Computed values

LiSbTe<sub>2</sub> (R-3m), temperature: 600, carriers: holes, doping: 19 / r2SCAN meta-GGA / holes' deformation potential: 2.3 eV / electronic permittivity, as AMSET was given it: 17.3
AlCaHSi (P3m1), temperature: 300, bands: hse06, carriers: holes, doping: 19 / strained cells' levels (r²SCAN, without spin-orbit coupling) / holes' deformation potential: 2.4 eV
LaSeF (P63/mmc), temperature: 300, carriers: holes, doping: 19 / r2SCAN meta-GGA / holes' deformation potential: 2.7 eV / electronic permittivity, as AMSET was given it: 5.8 / static permittivity, as AMSET was given it: 18.7 / polar phonon's effective energy: 31 meV / longitudinal modulus, as AMSET was given it: 146 GPa
barium lead titanium oxide (BaPb<sub>3</sub>Ti<sub>4</sub>O<sub>12</sub>) (I4mm), temperature: 300, bands: hse06, carriers: holes, doping: 19 / strained cells' levels (r²SCAN, without spin-orbit coupling) / holes' deformation potential: 1.9 eV